Q: What does DFT (r2SCAN) give for Ba$_2$CdRuO$_6$ (C2/m)?
A: The unscreened plasma frequency is 1.10 eV, the rms electron group velocity at E$_F$ is 0.86 ×10⁵ m/s, the electrical resistivity times electron MFP is 40.0 ×10⁻¹⁶ Ω m², the minimum plasma energy ħω_p is 1.07 eV, the maximum plasma energy ħω_p is 1.12 eV and the best-axis ρλ is 39.3 ×10⁻¹⁶ Ω m².

Task: estimate the DFT (r2SCAN) result for SrCu6Ga4 (P-6m2).
Answer: unscreened plasma frequency 5.64 eV, rms electron group velocity at E$_F$ 7.22 ×10⁵ m/s, electrical resistivity times electron MFP 12.0 ×10⁻¹⁶ Ω m², minimum plasma energy ħω_p 5.02 eV, maximum plasma energy ħω_p 6.71 eV and best-axis ρλ 9.09 ×10⁻¹⁶ Ω m²

Task: estimate the DFT (r2SCAN) result for ScTi$_5$ (P$\bar{6}$2m).
Answer: unscreened plasma frequency 2.69 eV, rms electron group velocity at E$_F$ 2.54 ×10⁵ m/s, electrical resistivity times electron MFP 18.3 ×10⁻¹⁶ Ω m², minimum plasma energy ħω_p 2.55 eV, maximum plasma energy ħω_p 2.76 eV and best-axis ρλ 17.4 ×10⁻¹⁶ Ω m²

Q: What does DFT (r2SCAN) give for Pd$_5$Cu$_2$ (C2/c)?
A: The unscreened plasma frequency is 3.64 eV, the rms electron group velocity at E$_F$ is 2.68 ×10⁵ m/s, the electrical resistivity times electron MFP is 13.4 ×10⁻¹⁶ Ω m², the minimum plasma energy ħω_p is 3.14 eV, the maximum plasma energy ħω_p is 4.03 eV and the best-axis ρλ is 11.8 ×10⁻¹⁶ Ω m².